Computed values

compound, symmetry, functional, unit cell volume [Å³], number of formula units Z
Sn4S6TeSe, Pm, PBE+D3(BJ), 291.1, 1
BaSr3C8, C2, r2SCAN, 489.7, 2